{"compound": "HgTe", "space_group": "Pnma", "method": "r2SCAN+rVV10", "unit cell volume [Å³]": 259.0, "number of formula units Z": 4}
{"compound": "LiHTaNbO6", "space_group": "R3, rhombohedral", "method": "SevenNet-0 (machine-learned potential)", "volume of the unit cell (hexagonal axes, Z = 3) [Å³]": 298.9, "volume per atom [Å³]": 9.965}
{"compound": "TlGaSeTe", "space_group": "R3m, rhombohedral", "method": "DFT-LDA", "unit cell volume (hexagonal axes, Z = 3) [Å³]": 351.2}
{"compound": "La2AuSb4 (lanthanum gold antimonide)", "space_group": "P-4m2, tetragonal", "method": "r2SCAN+rVV10", "unit cell volume (7 atoms) [Å³]": 201.8}
{"compound": "V3CrW2", "space_group": "Amm2", "method": "WC", "volume of the conventional unit cell (12 atoms) [Å³]": 163.3, "volume per atom [Å³]": 13.61}
{"compound": "Ba2PbSnO6 (barium lead tin oxide)", "space_group": "P4/mmm, tetragonal", "method": "SevenNet-0 (machine-learned potential)", "cell volume (10 atoms) [Å³]": 156.2}
{"compound": "fcc Ti", "method": "RPBE", "conventional cell volume (4 atoms) [Å³]": 71.26, "volume per atom [Å³]": 17.82}
{"compound": "defect chalcopyrite ZnGa2Se4", "space_group": "I-4", "method": "PET-OMAD-S (machine-learned potential)", "cell volume V [Å³]": 329.1, "number of formula units Z": 2, "volume per atom [Å³]": 23.51}
{"compound": "K3Ni2PdF9", "space_group": "P4/mmm", "method": "r2SCAN+U", "cell volume [Å³]": 207.3, "number of atoms in the cell": 15}
{"compound": "Sc-Nb-Rh compound ScNbRh4", "space_group": "F-43m, cubic", "method": "HSE", "volume of the conventional unit cell (Z = 4) [Å³]": 374.5}
{"compound": "cryolite-type Na3AlH6", "method": "r²SCAN", "cell volume [Å³]": 223.2, "number of formula units Z": 2}
{"compound": "Mg2SnPBr3", "space_group": "P4/mmm, tetragonal", "method": "SCAN", "cell volume [Å³]": 178.4, "number of atoms in the cell": 7, "volume per atom [Å³]": 25.49}
{"compound": "rutile GeO2", "method": "GGA-PBEsol", "unit cell volume [Å³]": 56.91, "number of atoms in the cell": 6, "volume per atom [Å³]": 9.485}
{"compound": "ZrFeGe2 (zirconium iron germanide)", "space_group": "Cmce, orthorhombic", "method": "r²SCAN", "volume of the unit cell [Å³]": 1523, "number of atoms in the cell": 96}
{"compound": "Mg2BeZnSe4 (magnesium beryllium zinc selenide)", "space_group": "I-42m, tetragonal", "method": "HISS+SOC", "cell volume V (16 atoms) [Å³]": 363.9}
{"compound": "Nb3CoMo4", "space_group": "P4/mmm", "method": "r2SCAN+rVV10", "unit-cell volume (Z = 1) [Å³]": 126.6, "volume per atom [Å³]": 15.83}